Computed values

Q: What does DFT (LDA) give for Rh at the Si position (Rh_Si) in L12 Ni3Si (sublattice concentration 1/8) (remark: doubtful: it includes the strain energy of another functional's geometry)?
A: The energy of substitution is 3.15 eV.

Task: estimate the r²SCAN+rVV10 result for F at the O position (F_O) (2-fold site) in Ba5Cr5O14 (space group #164) (sublattice concentration 1/14) (remark: not the ground state).
Answer: energy of substitution -0.79 eV

Task: estimate the vdW-DF3-opt2 result for Pb substituting for In (12-fold site) in Ca3In4Ge2 (space group P31m) (1 in 12) (remark: doubtful: it includes the strain energy of another functional's geometry).
Answer: energy of substitution 0.35 eV

Q: What does r²SCAN+D4 give for Hg at the In position (Hg_In) in AlGaInN3 (space group #9) (sublattice concentration 1/6)?
A: The energy of substitution is 3.85 eV.

Task: estimate the DFT-r2SCAN result for Cu substituting for Zn (4-fold site) in KZn4P3 (space group R-3m) (1 in 16).
Answer: energy of substitution 0.54 eV

Q: What does PET-OMat-S (machine-learned potential) give for Cl at the Se position (Cl_Se) in CuS2SeY4 (space group #10) (sublattice concentration 1/4)?
A: The energy of substitution is 0.57 eV.

Q: What does PET-OMat-S (machine-learned potential) give for Ga at the B position (Ga_B) (next to 1 C) in B6C (space group #166) (sublattice concentration 1/48)?
A: The energy of substitution is 3.03 eV.

Q: What does DFT-HSE06 give for Re at the Ti position (Re_Ti) in MoSi2-type PdTi2 (space group #139) (sublattice concentration 1/18)?
A: The energy of substitution is 0.81 eV.

Task: estimate the PET-OMat-S (machine-learned potential) result for Ga at the Ge position (Ga_Ge) in α-cristobalite GeO2 (space group #92) (sublattice concentration 1/8).
Answer: energy of substitution 1.88 eV

Q: What does DFT-PBEsol give for P at the Se position (P_Se) in Sb3SeZr5 (space group #193) (sublattice concentration 1/4)?
A: The energy of substitution is -0.54 eV.

Q: What does MACE-MPA-0 (machine-learned potential) give for Te at the Sb position (Te_Sb) (site 2 of 2) in BiLa4Sb3 (space group #139) (sublattice concentration 1/12)?
A: The energy of substitution is -1.12 eV.

Task: estimate the DFT-r2SCAN result for Nb substituting for V in VMo7 (space group R-3m) (1 in 4).
Answer: energy of substitution 0.11 eV

Q: What does DFT-PBEsol give for Ag substituting for Pt in MgIrPtZn (space group F-43m) (1 in 8)?
A: The energy of substitution is 1.00 eV.

Q: What does AM05 give for Sn substituting for Ga in MgPd2Ga (space group P63/mmc) (1 in 8) (remark: doubtful: it includes the strain energy of another functional's geometry)?
A: The energy of substitution is 0.29 eV.

Task: estimate the PET-OMat-S+D3(BJ) (machine-learned potential) result for Al at the Cd position (Al_Cd) in ordered Cd0.25Zn0.75S0.75Se0.25 (space group #28) (sublattice concentration 1/4).
Answer: energy of substitution -0.43 eV

Q: What does SOGGA11 give for Mo at the Ti position (Mo_Ti) (6-fold site) in NiTi2 (space group #227) (sublattice concentration 1/16)?
A: The energy of substitution is 0.64 eV.